Computed values

Crystal  Space group  Functional  Isochoric heat capacity (50 K) [J/(mol K)]  Isochoric heat capacity (100 K) [J/(mol K)]  Isochoric heat capacity (200 K) [J/(mol K)]  Isochoric heat capacity (298 K) [J/(mol K)]  Isochoric heat capacity (600 K) [J/(mol K)]  Isochoric heat capacity (1000 K) [J/(mol K)]
Sr3Ge2B6O16  No. 2  r2SCAN meta-GGA  62  159  302  405  564  629